Simulation summary

Calculations on Hf3Co4CuB2 in P4/mbm with r2SCAN yield a largest site-resolved magnetic moment of 1.15 μ_B, a saturation magnetisation μ_0M_s of 0.36 T, an abs((N_↑ − N_↓)/(N_↑ + N_↓)) at EF of 73 % and a ferromagnetic stabilization energy relative to the lowest competing magnetic order of 20.2 meV per magnetic atom. Calculations on Ti3Mn2Si3 in Cmcm with r2SCAN yield a largest site-resolved magnetic moment of 2.51 μ_B, a saturation magnetisation μ_0M_s of 0.00 T, an abs((N_↑ − N_↓)/(N_↑ + N_↓)) at EF of 0.0 % and a ferromagnetic stabilization energy relative to the lowest competing magnetic order of -18 meV per magnetic atom. Calculations on LiRh6Be3Si in P-6m2 with r2SCAN (remark: the magnetic order is undecided) yield a largest site-resolved magnetic moment of 0.16 μ_B, a saturation magnetisation μ_0M_s of 0.00 T, an abs((N_↑ − N_↓)/(N_↑ + N_↓)) at EF of 0.0 % and a ferromagnetic stabilization energy relative to the lowest competing magnetic order of -0.4 meV per magnetic atom. With r2SCAN, we obtain for FeNi3Al2Si2 in P1 a largest site-resolved magnetic moment of 0.95 μ_B, a saturation magnetisation μ_0M_s of 0.00 T, an abs((N_↑ − N_↓)/(N_↑ + N_↓)) at EF of 0.0 % and a ferromagnetic stabilization energy relative to the lowest competing magnetic order of -8 meV per magnetic atom. With r2SCAN, we obtain for Y5Pt3 in P4/ncc (remark: the magnetic order is undecided) a largest site-resolved magnetic moment of 0.04 μ_B, a saturation magnetisation μ_0M_s of 0.02 T, an abs((N_↑ − N_↓)/(N_↑ + N_↓)) at EF of 5 % and a ferromagnetic stabilization energy relative to the lowest competing magnetic order of 3 meV per magnetic atom. Calculations on Li5Co3O8 in R-3m with r2SCAN (remark: the magnetic order is undecided) yield a largest site-resolved magnetic moment of 0.47 μ_B, a saturation magnetisation μ_0M_s of 0.19 T, an abs((N_↑ − N_↓)/(N_↑ + N_↓)) at EF of 100 % and a ferromagnetic stabilization energy relative to the lowest competing magnetic order of 1 meV per magnetic atom. Calculations on Cr3Ru3SiP2 in P-62m with PBE yield a largest site-resolved magnetic moment of 2.42 μ_B, a saturation magnetisation μ_0M_s of 0.00 T, an abs((N_↑ − N_↓)/(N_↑ + N_↓)) at EF of 0.0 % and a ferromagnetic stabilization energy relative to the lowest competing magnetic order of -95.3 meV per magnetic atom. Calculations on V3OsBe3 in P6mm with r2SCAN yield a largest site-resolved magnetic moment of 1.00 μ_B, a saturation magnetisation μ_0M_s of 0.25 T and an abs((N_↑ − N_↓)/(N_↑ + N_↓)) at EF of 23 %.